Zn2SiO4 phase II
functional: derived from first-order quasi-harmonic phonons in HSE06 (with r2SCAN's k-mesh correction)
thermoelastic relaxation strength at 300 K by HSE06: 1.04 parts per thousand